Task: estimate the r2SCAN+U+rVV10 result for NiAgBr6 (P-1).
Answer: energy above hull 145 meV/atom, states at Fermi level 0.17 per eV per atom, unenhanced Sommerfeld coefficient 3.20 mJ/(mol K²) and density 4.81 g/cm³